| formula | symmetry | case | functional | result | lab value |
|---|---|---|---|---|---|
| Sr2YCu2NiO7 | Ima2 | - | HSE06 | computed least direct gap 2.22 eV | - |
| G-phase Ti6Ni16Ge7 | - | - | r2SCAN | unscreened plasma energy of free electrons 2.01 eV; lowest plasmon 19.05 eV; plasmonic quality −ε1/ε2 at 633 nm 0.11; sunlight absorbed by an opaque piece 40 %; daylight through a 10 nm film 22 %; mean interband ε2 from 800 to 2500 nm 48 | - |
| C12H22CdCl2N4S2 | P-1, #2 | - | r2SCAN+rVV10 | elastic constant (C11) 39.2 GPa; elastic constant (C12) 18.7 GPa; elastic constant (C13) 16.0 GPa; elastic constant (C22) 27.6 GPa; elastic constant (C23) 12.8 GPa; elastic constant (C33) 20.9 GPa | - |
| PtSiS | Pca21, #29 | mobile electrons | HSE06+SOC | highest power factor over relaxation time (300 K) 8.1 ×10¹⁰ W/(m K² s); highest power factor over relaxation time (600 K) 23 ×10¹⁰ W/(m K² s); highest power factor over relaxation time (900 K) 40 ×10¹⁰ W/(m K² s) | - |
| Cu2ScO4 | C2/c, #15 | evaluated at temperature T = 300 K | r2SCAN | median free path (heat carriers) 43 nm; median speed (heat carriers) 3.4 km/s; median lifetime (heat carriers) 11 ps | - |
| Al3B3Sb4As2 | P3m1, #156 | biaxial ε_∥ = -0.8%, (0001) plane | PBEsol | density of states within about 0.4 eV of the Fermi level 0.160 states/eV per atom; energy relative to the unstrained cell 0.900 meV/atom; mean in-plane stress, positive in tension -0.726 GPa | - |
| WCr2PtC | P4/mmm, #123 | with the lattice vectors of WCr2PtN | MACE-MPA-0 (machine-learned potential) | bulk modulus 319 GPa | - |
| Ag2ZnSiS4 | I-4, #82 | - | HSE06 | computed smallest direct gap 2.891 eV | Ag2ZnSiS4 (Pc): optical gap 3.28 eV |